DFT results

Compound	Space group	Method	Result
SnCuY	P4/nmm	r2SCAN	cell volume V (Z = 2) 132.0 Å³
Mn$_{2}$PdCo$_{3}$	P3m1	PBEsol	cell volume V (Z = 1) 66.91 Å³; volume per atom 11.15 Å³
titanium orthosilicate	Cmmm	PBEsol	unit cell volume (Z = 2) 109.4 Å³
TiPbSc$_{2}$O$_{6}$	R3	vdW-DF3-opt1	cell volume V (hexagonal axes) 369.9 Å³; number of atoms in the cell 30; volume per atom 12.33 Å³
rock-salt GaP	Fm-3m	HSE06	conventional cell volume 133.5 Å³; number of formula units Z 4
MoBaS$_{3}$	Pnma	r2SCAN	unit-cell volume 468.6 Å³; number of atoms in the cell 20
WPS$_{5}$	C2/c	MACE-MPA-0 (machine-learned potential)	volume of the unit cell (Z = 4) 603.2 Å³
calcium hexafluorosilicate	R$\bar{3}$	PBE0	unit cell volume (hexagonal axes, Z = 3) 363.4 Å³